Task: estimate the r²SCAN result for In2IrO5 [C2/c].
Answer: net moment m per formula unit 0.00 μB

Q: What does GGA-PBEsol give for intermetallic PdBi2 [Fm-3m, cubic]?
A: The net moment m per formula unit is 0.00 μB.